Calculated properties

| crystal | space group | system | method | result |
|---|---|---|---|---|
| CsSrAu2Sb2 | P-3m1 | - | r2SCAN | intrinsic resistivity at 300 K 23.4 μΩ cm |
| LaPtAu | Pmma | - | r²SCAN+rVV10 | G 19 GPa; elastic modulus 54 GPa |
| hexagonal Ce2AsO2 | P6_3/mmc | - | r2SCAN | density 6.72 g cm⁻³; E_compound − E_competing phases 32 meV/atom; cohesive energy 6.24 eV per atom; Fermi-level density of states 1.07 per eV per atom |
| rhombohedral Sc-Be-Zn compound Sc2BeZn3 | R-3m | - | PBEsol with the coupling to phonons | electronic specific heat coefficient γ 18.06 mJ/(mol K²) |
| orthorhombic PbBiSe2F | Pnma | - | r²SCAN+rVV10 | density 7.51 g cm⁻³; E_compound − E_competing phases 64 meV/atom; cohesive energy 3.46 eV per atom |
| monoclinic Na4NiPdP4 (sodium nickel palladium phosphide) | C2/m | - | r2SCAN | density 3.13 g cm⁻³; cohesive energy 3.20 eV per atom |
| tetragonal Ba2PbI3F3 | P4/nmm | - | HSE06 | theoretical min. direct gap 3.07 eV |
| rhombohedral B2AsSb | R3m | (11-20)-plane biaxial strain: +4.5% | PBEsol | energy relative to the unstrained structure 54.23 meV/atom; average in-plane stress (tensile positive) 11.31 GPa |